Simulation summary

WGeSi (I4mm, no. 107)
functional: PBEsol
volume of the conventional unit cell: 84.74 Å³
number of formula units Z: 2
volume per atom: 14.12 Å³

V₁₂RuGe₃ (Pmmm, no. 47)
functional: r²SCAN
unit cell volume (16 atoms): 212.3 Å³

CsRbCu₂S₂ (P2₁/m, no. 11)
functional: r2SCAN+rVV10
conventional cell volume: 370.1 Å³
number of atoms in the cell: 12

MgHgS₂ (Pmc2₁, no. 26)
functional: SevenNet-0 (machine-learned potential)
volume of the conventional unit cell: 201.0 Å³
number of formula units Z: 2

Mg3MoP4 (Pmn21)
functional: r²SCAN
conventional cell volume: 379.0 Å³
number of atoms in the cell: 16

TaS2 (R-3m)
functional: LDA
volume of the unit cell (hexagonal axes, 9 atoms): 167.8 Å³
volume per atom: 18.64 Å³

PbHgAsBr (R3m, no. 160)
functional: r²SCAN
unit cell volume (hexagonal axes, Z = 3): 440.0 Å³

HfSnTi2O8 (P2)
functional: PBE
volume of the conventional unit cell: 156.8 Å³
number of atoms in the cell: 12

Ga₃AlIn₂N₆ (P31m, no. 157)
functional: r²SCAN
unit cell volume (12 atoms): 149.9 Å³
volume per atom: 12.49 Å³

Li₅Au₂Ge₂ (P-3m1, no. 164)
functional: r²SCAN
cell volume V: 136.6 Å³
number of atoms in the cell: 9
volume per atom: 15.18 Å³

ScPb₂ (P2₁/m, no. 11)
functional: r²SCAN
volume of the unit cell: 156.7 Å³
number of formula units Z: 2

Ta₂NbSi₂ (P4/mbm, no. 127)
functional: PBEsol
volume of the unit cell (10 atoms): 155.2 Å³